DFT (PBEsol) run on IrNiSi4 (R-3m) finished: cell volume V (hexagonal axes, Z = 3) = 255.4 Å³, volume per atom = 14.19 Å³
r2SCAN meta-GGA run on Cu3PtSr2 (P6/mmm) finished: cell volume = 265.7 Å³, number of formula units Z = 2, volume per atom = 22.14 Å³
r2SCANh run on chalcopyrite AlCuS2 (I-42d) finished: volume of the conventional unit cell (16 atoms) = 294.1 Å³
MS2 run on orpiment (As2S3) finished: cell volume = 522.0 Å³, number of atoms in the cell = 20
r2SCAN+rVV10 run on Cd2TeSe (R3m) finished: unit cell volume (hexagonal axes) = 376.9 Å³, number of formula units Z = 3
r2SCAN meta-GGA run on Cd2InLiSe3Te (Cm) finished: unit cell volume (Z = 2) = 466.2 Å³, volume per atom = 29.14 Å³
r2SCAN meta-GGA run on Ca2ScTcO6 (P21/c) finished: volume of the conventional unit cell (Z = 2) = 237.8 Å³
DFT (PBEsol) run on Ag2CdSe4Si (I-4) finished: volume of the unit cell = 400.5 Å³, number of atoms in the cell = 16
r2SCAN+U run on Cl4F2K2V (C2/m) finished: unit cell volume = 400.3 Å³, number of atoms in the cell = 18
PET-OMAD-S (machine-learned potential) run on AgCuAl2 (P2/m) finished: unit-cell volume = 58.94 Å³, number of atoms in the cell = 4
SCAN run on hcp Zn (P63/mmc) finished: cell volume = 28.44 Å³, number of atoms in the cell = 2, volume per atom = 14.22 Å³
GAM run on BRh3Zr (Pm-3m) finished: unit cell volume (5 atoms) = 70.01 Å³
SevenNet-0+D3(BJ) (machine-learned potential) run on C6H6N2OS2 (P2_1) (remark: doubtful: it relaxed to a cell whose proportions differ from the given one's by over 8%) finished: unit cell volume (34 atoms) = 356.1 Å³, volume per atom = 10.47 Å³
optB86b-vdW run on BrIrTe (Pnma) finished: cell volume V (Z = 4) = 295.4 Å³, volume per atom = 24.62 Å³
r2SCAN meta-GGA run on TiAs12O20 (I23) finished: unit-cell volume (66 atoms) = 838.2 Å³
r2SCAN meta-GGA run on Pd5GeSb (P63cm) finished: cell volume = 674.1 Å³, number of formula units Z = 6, volume per atom = 16.05 Å³
DFT-LDA run on 1T-PtSe2 (P-3m1) finished: unit-cell volume = 58.00 Å³, number of formula units Z = 1, volume per atom = 19.33 Å³
HSE06 hybrid DFT run on Au2BaCdZn (F222) finished: volume of the unit cell (20 atoms) = 498.8 Å³, volume per atom = 24.94 Å³
SevenNet-l3i5+D3(BJ) (machine-learned potential) run on AlGa2InSb4 (Aem2) finished: unit-cell volume (32 atoms) = 957.1 Å³
DFT (PBEsol) run on In2S4Zn (P-42m) finished: cell volume V = 163.6 Å³, number of formula units Z = 1, volume per atom = 23.37 Å³
SevenNet-0 (machine-learned potential) run on As2Ga3InN2 (R3m) finished: volume of the conventional unit cell (hexagonal axes, 24 atoms) = 449.2 Å³
PET-MAD-S 1.6 (machine-learned potential) run on C3MoSi2 (P3m1) finished: conventional cell volume (12 atoms) = 133.6 Å³
r2SCAN meta-GGA run on WNbCo6 (P4/mmm) finished: unit cell volume = 91.80 Å³, number of atoms in the cell = 8, volume per atom = 11.48 Å³
HSE06 hybrid DFT run on AlLiNbRh (F-43m) finished: conventional cell volume (Z = 4) = 226.4 Å³
r2SCAN+rVV10 run on antifluorite Li2S (Fm-3m) finished: cell volume V (Z = 4) = 182.5 Å³
PET-MAD-S 1.6 (machine-learned potential) run on In6AsP2Sb3 (C2/m) finished: cell volume V (24 atoms) = 593.9 Å³
DFT-LDA run on Sr2AgGa (Fm-3m) finished: unit cell volume (Z = 4) = 429.8 Å³
DFT (PBE) run on CZr (P6_3mc) finished: unit cell volume (8 atoms) = 121.7 Å³, volume per atom = 15.21 Å³
r2SCAN meta-GGA run on Sc4GaCSb (Cmcm) finished: volume of the unit cell = 565.6 Å³, number of formula units Z = 4, volume per atom = 20.20 Å³
HSEsol run on Nb3MoW (Cmcm) finished: conventional cell volume (20 atoms) = 329.5 Å³
GFN1-xTB (tight binding) run on NbSi4C5 (Imm2) finished: volume of the unit cell = 235.6 Å³, number of atoms in the cell = 20
PET-OMat-S (machine-learned potential) run on Ac3Ge (P6_3/mmc) finished: volume of the conventional unit cell (Z = 2) = 280.8 Å³, volume per atom = 35.10 Å³